Calculated properties

r2SCAN+rVV10 run on wurtzite AlAs (P63mc) finished: cell volume V (4 atoms) = 90.92 Å³
r2SCAN+rVV10 run on Si4C3Ge (R3m) finished: cell volume V (hexagonal axes) = 320.2 Å³, number of formula units Z = 3